{"formula": "Al2Zn", "sg": "P-3m1", "xc": "linear response in r2SCAN", "electron-phonon coupling constant λ": 0.47}
{"formula": "LaPd2Al3", "sg": "P6/mmm", "xc": "linear response in r2SCAN", "electron-phonon coupling constant λ": 0.43}
{"formula": "Ti2HfGe", "sg": "Cmcm", "xc": "linear response in r2SCAN", "electron-phonon coupling constant λ": 0.39}